Simulation summary

Ir₂AsP₃ (#4) by r²SCAN+rVV10 -> total magnetic moment 0.00 μB per formula unit
Fe₃Pd₄ (#12) by r2SCAN -> total magnetic moment 10.6 μB per formula unit
AgScSCl₂ (#11) by r2SCAN -> total magnetic moment 0.00 μB per formula unit
Cs₂KCu₂Cl₆ (#12) by r²SCAN+rVV10 -> total magnetic moment 1.00 μB per formula unit
PuOs₂Sn₂ (#139) by r2SCAN (remark: another spin order may be lower) -> total magnetic moment 5.61 μB per formula unit
Na₂Mo₄O₁₃ (#2) by r2SCAN -> total magnetic moment 0.00 μB per formula unit
BaSi (#141) by PBE -> total magnetic moment 0.00 μB per formula unit
Cs2Cd(SeO3)2 (R-3m) by HSE06 -> total magnetic moment 0.00 μB per formula unit
Bi₂MoO₆ (#12) by r²SCAN+rVV10 -> total magnetic moment 0.00 μB per formula unit
CaGeF₆ (#148) by r2SCAN -> total magnetic moment 0.00 μB per formula unit
LiVS₂ (#194) by r²SCAN+rVV10 -> total magnetic moment 0.00 μB per formula unit
CsReCl₄ (#123) by r²SCAN+rVV10 -> total magnetic moment 0.00 μB per formula unit
rock-salt CrN (#225) by HSE06 (remark: not the ground state) -> total magnetic moment 2.97 μB per formula unit
Fe₆Ir₂RhAu₃ (#12) by HSE06 (remark: another spin order may be lower) -> total magnetic moment 23.31 μB per formula unit
Ba₂MgRhO₆ (#225) by r2SCAN -> total magnetic moment 0.00 μB per formula unit
ScGe2 (Cmcm) by r2SCAN -> total magnetic moment 0.00 μB per formula unit
La₈CoCu₂ (#12) by r2SCAN -> total magnetic moment 0.00 μB per formula unit
RbFeCl₃ (#221) by LDA+U -> total magnetic moment 0.00 μB per formula unit
Cu₈MnAl₁₅O₃₂ (#12) by r²SCANh (remark: the magnetic order is undecided) -> total magnetic moment 4.00 μB per formula unit
Ag₂Ba₃O₅Br (#123) by r²SCAN+rVV10 -> total magnetic moment 0.00 μB per formula unit
FeV₅O₁₂ (#1) by r²SCAN+U -> total magnetic moment 7.00 μB per formula unit
Fe2CoO3 (I4/mmm) by PBE (remark: another spin order may be lower) -> total magnetic moment 10.99 μB per formula unit
SrAcCu₂F₈ (#82) by r2SCAN -> total magnetic moment 1.00 μB per formula unit
Heusler YPd₂Bi by r2SCAN -> total magnetic moment 0.00 μB per formula unit